r2SCAN+rVV10 with HSE06 band edges run on film of monoclinic HfSe₃(001) on tetragonal NiSi₃P₄(102) finished: valence band offset of HfSe₃ with respect to NiSi₃P₄ = -0.34 eV, conduction band offset of HfSe₃ with respect to NiSi₃P₄ = -0.43 eV
r2SCAN+rVV10 with HSE06 band edges run on film of trigonal SrGeTeO₆(112̄0) on cubic LiF(100) finished: valence band offset of SrGeTeO₆ with respect to LiF = 1.62 eV, conduction band offset of SrGeTeO₆ with respect to LiF = -4.98 eV
r2SCAN+rVV10 with HSE06 band edges run on film of cubic NaBr(100) on cubic CdS(100) finished: valence band offset of NaBr with respect to CdS = -1.39 eV, conduction band offset of NaBr with respect to CdS = 1.84 eV
r2SCAN+rVV10 with HSE06 band edges run on Pnma SrCO3(001) on P63/mmc MoSe2(0001) finished: valence band offset of SrCO₃ with respect to MoSe₂ = -0.449 eV, conduction band offset of SrCO₃ with respect to MoSe₂ = 4.55 eV
r2SCAN+rVV10 with HSE06 band edges run on film of cubic BeS(111)B on monoclinic V₂O₅(001) finished: valence band offset of BeS with respect to V₂O₅ = 1.75 eV, conduction band offset of BeS with respect to V₂O₅ = 3.00 eV
r2SCAN+rVV10 with HSE06 band edges run on film of cubic KTaO₃(110) on cubic CaS(100), coincidence cell 2 finished: valence band offset of KTaO₃ with respect to CaS = -2.24 eV, conduction band offset of KTaO₃ with respect to CaS = -2.21 eV
r2SCAN+rVV10 with HSE06 band edges run on film of cubic KCl(100) on tetragonal CaCrO₄(110) finished: valence band offset of KCl with respect to CaCrO₄ = 0.689 eV, conduction band offset of KCl with respect to CaCrO₄ = 3.72 eV
r2SCAN+rVV10 with HSE06 band edges run on film of tetragonal HgI₂(001) on trigonal BaMg₂P₂(101̄1) finished: valence band offset of HgI₂ with respect to BaMg₂P₂ = -0.56 eV, conduction band offset of HgI₂ with respect to BaMg₂P₂ = -0.55 eV
r2SCAN+rVV10 with HSE06 band edges run on film of tetragonal Ca₂ZnN₂(001) on hexagonal ZnO(101̄0) finished: valence band offset of Ca₂ZnN₂ with respect to ZnO = 2.41 eV, conduction band offset of Ca₂ZnN₂ with respect to ZnO = 1.49 eV
r2SCAN+rVV10 with HSE06 band edges run on film of orthorhombic Gd₃GaO₆(110) on orthorhombic GeS(001) (remark: 4f levels left out) finished: valence band offset of Gd₃GaO₆ with respect to GeS = -2.54 eV, conduction band offset of Gd₃GaO₆ with respect to GeS = 1.10 eV
r2SCAN+rVV10 with HSE06 band edges run on film of tetragonal SrHCl(001) on hexagonal MoSe₂(0001) finished: valence band offset of SrHCl with respect to MoSe₂ = -1.55 eV, conduction band offset of SrHCl with respect to MoSe₂ = 2.09 eV
r2SCAN+rVV10 with HSE06 band edges run on Pnma GeS(001) on P-4m2 InGaAs2(100) [zincblende (110)] finished: valence band offset of GeS with respect to InGaAs₂ = -0.21 eV, conduction band offset of GeS with respect to InGaAs₂ = 0.92 eV